Computed values

Pr2O2Se (P-3m1, no. 164); r²SCAN; dimensionless Fröhlich coupling strength for electrons: 1.61; stabilisation energy of the electron polaron: 80 meV; electron polaron mass: 0.84 m0; α_h: 2.04; hole polaron binding energy: 103 meV; polaronic hole mass: 1.5 m0